We ran r²SCAN on Y2SiO5 in P21/c and found that its specific heat capacity at 300 K is 0.509 J/(g K).
When Bi2Sc5Tl2 in Cmce is calculated with G0W0@r²SCAN, the τe at 2 eV (G₀W₀) is 3.4 fs, the electron inelastic mean free path λ at 2 eV in the G0W0 approximation is 0.39 nm, the electron inelastic mean free path λ at 5 eV in the G0W0 approximation is 0.3 nm, the hot-hole lifetime at 2 eV (G0W0) is 5.6 fs and the hole IMFP at 2 eV (G0W0) is 1.3 nm.
We ran GGA-PBEsol on zinc-blende AlAs and found that its G (polycrystalline average) is 39.7 GPa, its orientation-averaged Young's modulus is 101 GPa, its isotropic transverse contraction ratio is 0.268, its second-order elastic constant C11 is 108 GPa, its second-order elastic constant C12 is 54.2 GPa and its second-order elastic constant C13 is 54.2 GPa. Measurements on it find a shear modulus of 44 GPa, a Young's modulus of 116 GPa, a Poisson's ratio of 0.27, a C11 of 119.3 GPa (zinc blende, 300 K) and a C12 of 57.2 GPa (zinc blende, 300 K).
When Cr3Ga2V3 in R32 is calculated with r²SCAN, the resistivity–mean free path product along the worst axis is 26.7 ×10⁻¹⁶ Ω m² and the transport spin polarization Pt is 38 %.
When fluorine at the oxygen position (F_{O}) (site 2 of 4) in CaGe2O7Ti in C2 (1 in every 21 substituted) is calculated with r²SCAN+D3(BJ)-ATM (remark: doubtful: it includes the strain energy of another functional's geometry), the ΔE_sub is 0.53 eV.
We ran r²SCAN on MgSn2Y3 in Immm and found that its average volume per atom is 27.7 Å3/atom.
When MgO8Pb2Pu in Cmmm is calculated with r²SCAN shifted to the HSE06 gap, the static index of refraction (electronic only) is 2.19, the high-frequency dielectric constant ε∞ is 4.80, the refractive index n (λ = 589 nm) is 2.28, the optical anisotropy Δn in the long-wavelength limit is 0.205, the birefringence Δn at 589 nm is 0.234 and the constringence is 16.
When the Ta–InAs (001) interface is calculated with r²SCAN with HSE06 band edges (remark: this method failed a lab check: a barrier's change between two contacts on one III–V crystal; this method failed a lab check: a barrier's change between two nitrides or other such compounds on Si or Ge), the φBn is -0.47 eV and the φBp is 0.72 eV.